When PtRuHfMg in F4̄3m is calculated with DFT (r2SCAN), the unscreened Drude plasma frequency ħω_p is 2.23 eV, the lowest plasmon energy is 14.34 eV, the localized surface plasmon resonance quality factor −ε_1/ε_2 at 633 nm is 0.08, the absorptance averaged over the solar spectrum in the opaque limit is 42 %, the T_lum (film thickness 10 nm) is 35 % and the mean interband ε″ (800–2500 nm) is 55.
When ZrNiCuGa in F-43m is calculated with DFT (r2SCAN), the unscreened Drude plasma frequency ħω_p is 3.45 eV, the lowest plasmon energy is 15.31 eV, the onset of interband transitions is 0.48 eV, the absorptance averaged over the solar spectrum in the opaque limit is 49 %, the T_lum (film thickness 10 nm) is 32 % and the mean interband ε″ (800–2500 nm) is 30.
When Bi₂Sn₂Au₂Pt in C2/m is calculated with DFT (r2SCAN), the unscreened Drude plasma frequency ħω_p is 6.36 eV, the lowest bare plasma energy over all polarisations is 4.82 eV, the lowest plasmon energy is 10.23 eV, the localized surface plasmon resonance quality factor −ε_1/ε_2 at 633 nm is 1.0, the absorptance averaged over the solar spectrum in the opaque limit is 23 % and the T_lum (film thickness 10 nm) is 19 %.
When AlGaCu₂Ir₂Ti₂ in P4̄m2 is calculated with DFT (r2SCAN), the unscreened Drude plasma frequency ħω_p is 3.82 eV, the lowest plasmon energy is 16.34 eV, the absorptance averaged over the solar spectrum in the opaque limit is 50 %, the T_lum (film thickness 10 nm) is 22 %, the width of the hyperbolic frequency range is 0.00 eV and the mean interband ε″ (800–2500 nm) is 12.